First-principles data

RhMn4Ti5 (space group P4/mmm, tetragonal) by r²SCAN => avg. Bader charge (Ti) 1.18 e, avg. Bader charge (Mn) -1.12 e, avg. Bader charge (Rh) -1.46 e
GaPd3La (space group Imma, orthorhombic) by r²SCAN => avg. Bader charge (La) 1.65 e, avg. Bader charge (Pd) -0.65 e, avg. Bader charge (Ga) 0.30 e
K8SrPo6 (space group I-42m) by r²SCAN+rVV10 => avg. Bader charge (K) 0.77 e, avg. Bader charge (Sr) 1.42 e, avg. Bader charge (Po) -1.26 e
RbK2CmV2O8 (space group P-3m1, trigonal) by r²SCAN => avg. Bader charge (Rb) 0.89 e, avg. Bader charge (K) 0.86 e, mean net Bader charge per curium atom 2.18 e, avg. Bader charge (V) 2.24 e, avg. Bader charge (O) -1.16 e
SnGa6In2 (space group P-3m1, trigonal) by r²SCAN => avg. Bader charge (In) 0.31 e, avg. Bader charge (Ga) -0.09 e, avg. Bader charge (Sn) -0.11 e
La6P5Se (space group C2/m, monoclinic) by r²SCAN+rVV10 => avg. Bader charge (La) 1.69 e, avg. Bader charge (P) -1.76 e, avg. Bader charge (Se) -1.37 e
MgZrTi (space group Cmcm) by r²SCAN => avg. Bader charge (Mg) 1.09 e, avg. Bader charge (Zr) -0.86 e
ordered Mg0.5Zn1.5Al (space group C2/c, monoclinic) by r²SCAN => avg. Bader charge (Mg) 1.55 e, avg. Bader charge (Zn) -0.55 e, avg. Bader charge (Al) 0.05 e